DFT results

the CdSTe (Te content 6.25%)–ZnCdSe (Zn content 31.25%) heterointerface, pseudomorphic on Zn<sub>0.3125</sub>Cd<sub>0.6875</sub>Se(001) was studied in HSE06 with spin–orbit coupling, where its conduction band lineup (second layer measured from the first layer) equals 0.049 eV, its valence band lineup (first layer measured from the second layer) equals -0.236 eV, its computed band gap E<sub>g</sub> of the first layer equals 1.763 eV and its computed band gap E<sub>g</sub> of the second layer equals 1.577 eV. PtSrBr<sub>4</sub> [I-4m2, no. 119] was studied in r2SCAN+rVV10 shifted to the HSE06 gap, where its computed absorption onset energy minus bandgap equals 0.73 eV, its direct absorption onset at α = 10 μm⁻¹ equals 4.77 eV, its α<sub>dir</sub>(589 nm) equals 0.00 per μm and its maximum theoretical PV efficiency for a 0.5-micrometer-thick absorber (direct absorption only) equals 2.5 %.